DFT results

crystal & symmetry & theory & remark & result \\
\hline
HfZr2Se6 & #164 & HSE06 + spin-orbit coupling & - & undoped Seebeck coefficient (a, 600 K) -136 μV/K; undoped Seebeck coefficient (a, 900 K) -112 μV/K \\
ordered SrTe0.8Se0.2 & #139 & r2SCAN + spin-orbit coupling & - & undoped Seebeck coefficient (a, 900 K) -302 μV/K; undoped Seebeck coefficient (c, 900 K) -722 μV/K \\
Ag2Bi2O2SeS & #99 & HSE06 + spin-orbit coupling & - & undoped Seebeck coefficient (a, 600 K) -288 μV/K; undoped Seebeck coefficient (a, 900 K) -235 μV/K; undoped Seebeck coefficient (c, 600 K) -385 μV/K; undoped Seebeck coefficient (c, 900 K) -276 μV/K \\
HoP5 & #11 & r2SCAN + spin-orbit coupling & The undoped crystal's own electrons and holes change the coefficient by 10 μV/K or more up to 10¹⁹ per cm³ at 600 K and up to 10²⁰ at 900 K, and the second set's often at heavier doping and lower temperature too. Those values, of which some even have their sign reversed, hang on the gap, and on giving electrons and holes the same relaxation time. r2SCAN usually makes a gap too narrow. In the DFT code and without spin-orbit coupling, HSE06 gives these bands a gap of 0.67 eV & undoped Seebeck coefficient (third, 300 K) 168 μV/K; undoped Seebeck coefficient (third, 600 K) 56 μV/K; undoped Seebeck coefficient (third, 900 K) 2 μV/K \\